Simulation summary

Crystal & Space group & Functional & Average imaginary part of the interband relative permittivity (800–2500 nm) \\
\hline
Tm3InN & Pm-3m & r2SCAN & 2.8 \\